ZrPt4Al (I4/mmm)
functional: r2SCAN meta-GGA
V/N: 15.6 Å^3/atom

CsSm(CO3)2 (C2/c), substitutional chlorine on the oxygen site (Cl_O), Wyck. 8f, x/a = 0.09, y/b = 0.38, z/c = 0.1
functional: r2SCAN with HSE06 band edges
zero-phonon transition energy for hole capture by the q = 0 defect: 3.35 eV
lattice relaxation energy for hole capture by the 0 charge state: 2.54 eV
average phonon energy for hole capture in charge state 0: 71 meV
classical hole capture barrier (q = 0): 0.07 eV

Cmcm Y3Ge4(001) on Pna21 MgGeN2(010)
functional: r2SCAN+rVV10
remark: this method failed a lab check: work of separation
ideal work of separation: 1.86 J/m²

Fr2AuOH (P21/m)
functional: r2SCAN + spin-orbit coupling
hole-band spin splitting: 0.00 meV
k-linear spin-splitting coefficient of the valence band: 0.00 eV Å
SOC-induced conduction-band spin splitting: 0.00 meV
conduction-band spin-splitting coefficient α: 0.00 eV Å